Calculated properties

UCo3B2 (space group P6/mmm, no. 191) was studied in r2SCAN, where its mean Bader charge on uranium atoms equals 1.33 e, its mean Bader charge on cobalt atoms equals -0.15 e and its mean Bader charge on boron atoms equals -0.44 e. Within r2SCAN+rVV10, Ag3ReCl7 (space group Cm, no. 8) is found to have a mean Bader charge on silver atoms of 0.60 e, a mean Bader charge on rhenium atoms of 1.81 e and a mean Bader charge on chlorine atoms of -0.52 e. Within r2SCAN+U, Na2NiRhF8 (space group Cmmm, no. 65) is found to have a mean Bader charge on sodium atoms of 0.91 e, a mean Bader charge on nickel atoms of 1.51 e, a mean Bader charge on rhodium atoms of 2.03 e and a mean Bader charge on fluorine atoms of -0.67 e. Within r2SCAN, IrCuZn2 (space group P4/mmm, no. 123) is found to have a mean Bader charge on iridium atoms of -0.87 e, a mean Bader charge on copper atoms of 0.05 e and a mean Bader charge on zinc atoms of 0.41 e. C5H5BrCuIN2 (space group P2_1/c, no. 14) was studied in r2SCAN+rVV10, where its mean Bader charge on copper atoms equals 0.46 e, its mean Bader charge on carbon atoms equals 0.30 e, its mean Bader charge on nitrogen atoms equals -1.29 e, its mean Bader charge on hydrogen atoms equals 0.23 e, its mean Bader charge on iodine atoms equals -0.46 e and its mean Bader charge on bromine atoms equals -0.08 e. Within r2SCAN, Y4MgPd5 (space group P4/mmm, no. 123) is found to have a mean Bader charge on yttrium atoms of 1.65 e, a mean Bader charge on magnesium atoms of 1.55 e and a mean Bader charge on palladium atoms of -1.63 e. Zr4Ga2CN (space group P-3m1, no. 164) was studied in r2SCAN, where its mean Bader charge on zirconium atoms equals 1.60 e, its mean Bader charge on gallium atoms equals -1.12 e, its mean Bader charge on carbon atoms equals -2.19 e and its mean Bader charge on nitrogen atoms equals -1.98 e. Li8TcO6 (space group R-3) was studied in r2SCAN, where its mean Bader charge on lithium atoms equals 0.88 e, its mean Bader charge on technetium atoms equals 2.00 e and its mean Bader charge on oxygen atoms equals -1.50 e. gamma-MnSe was studied in r2SCAN, where its mean Bader charge on manganese atoms equals 1.14 e and its mean Bader charge on selenium atoms equals -1.14 e. Within r2SCAN+U, InCrAsO6 (space group P4_2nm, no. 102) is found to have a mean Bader charge on indium atoms of 2.05 e, a mean Bader charge on chromium atoms of 2.10 e, a mean Bader charge on arsenic atoms of 2.89 e and a mean Bader charge on oxygen atoms of -1.17 e. Within r2SCAN+rVV10, Na3Nd2DyTe6 (space group C2/m, no. 12) is found to have a mean Bader charge on sodium atoms of 0.86 e, a mean Bader charge on neodymium atoms of 1.77 e, a mean Bader charge on dysprosium atoms of 1.79 e and a mean Bader charge on tellurium atoms of -1.32 e. Within r2SCAN+rVV10, Ba3GeAs4 (space group Pnma, no. 62) is found to have a mean Bader charge on barium atoms of 1.31 e, a mean Bader charge on germanium atoms of 0.35 e and a mean Bader charge on arsenic atoms of -1.07 e. Within r2SCAN, Ti4MoC5 (space group R-3m, no. 166) is found to have a mean Bader charge on titanium atoms of 1.80 e, a mean Bader charge on molybdenum atoms of 1.54 e and a mean Bader charge on carbon atoms of -1.74 e. Within r2SCAN, Mg2Ir2Si (space group Immm, no. 71) is found to have a mean Bader charge on magnesium atoms of 1.62 e, a mean Bader charge on iridium atoms of -2.29 e and a mean Bader charge on silicon atoms of 1.35 e. Within r2SCAN, CaIrZnAl (space group Cmc2_1, no. 36) is found to have a mean Bader charge on calcium atoms of 1.39 e, a mean Bader charge on iridium atoms of -2.77 e, a mean Bader charge on zinc atoms of -0.04 e and a mean Bader charge on aluminum atoms of 1.42 e. ordered K1.5Li0.5ZnH4 (space group P-3m1, no. 164) was studied in r2SCAN, where its mean Bader charge on potassium atoms equals 0.81 e, its mean Bader charge on lithium atoms equals 0.89 e, its mean Bader charge on zinc atoms equals 0.62 e and its mean Bader charge on hydrogen atoms equals -0.57 e. Within r2SCAN+rVV10, ordered Ba2NI0.2Cl0.8 (space group R-3m, no. 166) is found to have a mean Bader charge on barium atoms of 1.35 e, a mean Bader charge on nitrogen atoms of -1.86 e, a mean Bader charge on iodine atoms of -0.79 e and a mean Bader charge on chlorine atoms of -0.85 e. Within r2SCAN, Ba3Ag4Al4 (space group I-43m, no. 217) is found to have a mean Bader charge on barium atoms of 1.19 e, a mean Bader charge on silver atoms of -1.44 e and a mean Bader charge on aluminum atoms of 0.55 e. CsCd4Sb3 (space group P4/mmm, no. 123) was studied in r2SCAN+rVV10, where its mean Bader charge on cesium atoms equals 0.76 e, its mean Bader charge on cadmium atoms equals 0.35 e and its mean Bader charge on antimony atoms equals -0.72 e. TiNbRu2 (space group Fm-3m, no. 225) was studied in r2SCAN, where its mean Bader charge on titanium atoms equals 1.44 e, its mean Bader charge on niobium atoms equals 1.14 e and its mean Bader charge on ruthenium atoms equals -1.29 e. Within r2SCAN+rVV10, AgCl2F2 (space group P4/mbm, no. 127) is found to have a mean Bader charge on silver atoms of 1.23 e, a mean Bader charge on chlorine atoms of 0.01 e and a mean Bader charge on fluorine atoms of -0.63 e. NiAsS (space group Pmn2_1, no. 31) was studied in r2SCAN, where its mean Bader charge on nickel atoms equals 0.41 e, its mean Bader charge on arsenic atoms equals 0.23 e and its mean Bader charge on sulfur atoms equals -0.63 e. Within r2SCAN, La8Ag2C (space group C2/m, no. 12) is found to have a mean Bader charge on lanthanum atoms of 0.62 e, a mean Bader charge on silver atoms of -1.47 e and a mean Bader charge on carbon atoms of -2.00 e. Within r2SCAN, FePd4Au5 (space group C2/m) is found to have a mean Bader charge on iron atoms of 0.84 e, a mean Bader charge on palladium atoms of -0.07 e and a mean Bader charge on gold atoms of -0.12 e. Within r2SCAN, tetragonal RbH2PO4 is found to have a mean Bader charge on rubidium atoms of 0.90 e, a mean Bader charge on hydrogen atoms of 0.67 e, a mean Bader charge on phosphorus atoms of 3.88 e and a mean Bader charge on oxygen atoms of -1.53 e. C13SbN2H11Br2 (space group Cm) was studied in r2SCAN+rVV10, where its mean Bader charge on nitrogen atoms equals -1.36 e, its mean Bader charge on hydrogen atoms equals 0.09 e, its mean Bader charge on carbon atoms equals 0.12 e, its mean Bader charge on antimony atoms equals 1.45 e and its mean Bader charge on bromine atoms equals -0.65 e. SrCaCu (space group C2/m) was studied in r2SCAN, where its mean Bader charge on strontium atoms equals 1.11 e, its mean Bader charge on calcium atoms equals 0.73 e and its mean Bader charge on copper atoms equals -1.83 e. Within r2SCAN, Ba2Pt3NbO12 (space group C2, no. 5) is found to have a mean Bader charge on barium atoms of 1.69 e, a mean Bader charge on platinum atoms of 1.88 e, a mean Bader charge on niobium atoms of 2.86 e and a mean Bader charge on oxygen atoms of -0.99 e. Mg14ZrAl (space group Amm2, no. 38) was studied in r2SCAN, where its mean Bader charge on zirconium atoms equals -3.62 e and its mean Bader charge on aluminum atoms equals -2.94 e. Y2Ni2Pt (space group Immm, no. 71) was studied in r2SCAN, where its mean Bader charge on yttrium atoms equals 1.62 e, its mean Bader charge on nickel atoms equals -0.79 e and its mean Bader charge on platinum atoms equals -1.67 e. BaAg2Au9 (space group R-3m, no. 166) was studied in r2SCAN, where its mean Bader charge on barium atoms equals 1.41 e, its mean Bader charge on silver atoms equals 0.26 e and its mean Bader charge on gold atoms equals -0.21 e. MnCu4Au (space group Cmmm) was studied in r2SCAN, where its mean Bader charge on manganese atoms equals 0.87 e, its mean Bader charge on copper atoms equals 0.00 e and its mean Bader charge on gold atoms equals -0.88 e.